Simulation summary

LDA gives Sn2S3Se in Pm a cell volume (6 atoms) of 133.6 Å³.
GGA-PBEsol gives MoW2Ta3 in P4/mmm a unit cell volume of 98.68 Å³ and a number of formula units Z of 1.